{"compound": "CmCl5", "space_group": "P-1", "method": "r2SCAN+rVV10", "mean electron mass [m_e]": 6.30}
{"compound": "ZnSiGeO5", "space_group": "No. 15", "method": "r2SCAN+D3(BJ)", "mean electron mass [m_e]": 0.36}